Simulation summary

1. Na3B6O10Cl [P212121]: r2SCAN meta-GGA splitting of the top two valence bands 0.00 eV
2. Ba2SrWO6 [R-3], La on Ba's site: r2SCAN with HSE06 band edges (remark: further charges may be stable) E(+/0) - E$_{VBM}$ 3.83 eV, E$_{CBM}$ - E(+/0) 0.60 eV
3. Ta-Fe compound Ta$_{2}$Fe$_{7}$ [Fmmm, no. 69]: r2SCAN meta-GGA number of 5d electrons per tantalum atom in filled states 4.1, occupied Ta 5d band centre relative to E$_{F}$ -2.75 eV, number of 3d electrons per iron atom in filled states 6.7, occupied Fe 3d band centre relative to E$_{F}$ -2.68 eV
4. Cs$_{2}$Ag$_{2}$Cd$_{2}$Te$_{3}$Se [C2, no. 5]: DD-RSH-CAM computed E$_{gap}$ 2.13 eV